formula & symmetry & system & method & remark & density of states within about 0.4 eV of the Fermi energy [states/eV per atom] \\
\hline
MgBi$_{2}$ intermetallic & C2/m & $\mathrm{Va_{Bi}}$ (q = 0) (12-fold site), 36-atom host supercell & DFT-r2SCAN & doubtful: the cells may differ in a second way, such as a distortion that only some of them made, so their differences needn't come from the stated change & 0.368 \\
calcium rhodium indium antimonide (Ca$_{2}$Rh$_{4}$InSb$_{3}$) & C222 & - & r2SCAN+SOC & - & 0.554 \\
Rh$_{3}$Al intermetallic & P4/mbm & $\mathrm{Rh_{Al}}$ (q = 0), 32-atom host supercell & DFT-r2SCAN & - & 0.847 \\
zirconium bismuth oxide (Zr$_{2}$BiO$_{2}$) & I4/mmm & $\mathrm{Zr_{Bi}}$ (q = 0), 25-atom host supercell & DFT-r2SCAN & - & 0.413 \\